First-principles data

With PET-OMat-S (machine-learned potential), we obtain for orthorhombic GaSc₂BN₄ (Imm2) a unit cell volume (Z = 4) of 337.5 Å³.

Calculations on scheelite SrWO4 (I41/a) with r2SCAN+U yield a volume of the conventional unit cell (24 atoms) of 352.1 Å³ and a volume per atom of 14.67 Å³.

With rVV10, we obtain for orthorhombic Ga₂AlN₃ (Fmm2) a volume of the conventional unit cell (24 atoms) of 336.5 Å³.

Calculations on LaCo2As2 (Fmmm) with DFT-r2SCAN yield a volume of the unit cell (20 atoms) of 344.9 Å³ and a volume per atom of 17.25 Å³.

Calculations on orthorhombic SnFe₄Y₂Si₃ (Amm2) with PET-OMat-S (machine-learned potential) yield a volume of the conventional unit cell (20 atoms) of 323.4 Å³.

Calculations on monoclinic CuAuRb₂O₂ (C2/m) with SevenNet-0 (machine-learned potential) yield a unit cell volume of 312.3 Å³ and a number of atoms in the cell of 12.

With r2SCANh, we obtain for cubic AlIn₃P₄ (P4̄3m) a conventional cell volume of 193.1 Å³, a number of formula units Z of 1 and a volume per atom of 24.14 Å³.

With r2SCAN+rVV10, we obtain for trigonal Sn₂In₃Zn₂N₇ (P3) a volume of the conventional unit cell (Z = 2) of 400.7 Å³.